Simulation summary

tetragonal gallium rhodium tantalum oxide GaRhTaO$_{6}$ (P4$_{2}$nm) / r²SCAN / bulk modulus divided by modulus of rigidity: 2.71 / compressional wave velocity: 6.78 km s⁻¹ / v$_{t}$: 3.37 km s⁻¹ / average sound velocity: 3.78 km s⁻¹ / Debye temperature (Θ$_{D}$): 510 K / minimum lattice thermal conductivity κ$_{min}$: 1.5 W/m-K
KNaTeO3·3H2O (P31c) / r²SCAN / bulk modulus divided by modulus of rigidity: 1.69 / compressional wave velocity: 4.16 km s⁻¹ / v$_{t}$: 2.39 km s⁻¹ / average sound velocity: 2.66 km s⁻¹ / Debye temperature (Θ$_{D}$): 357 K / minimum lattice thermal conductivity κ$_{min}$: 1.0 W/m-K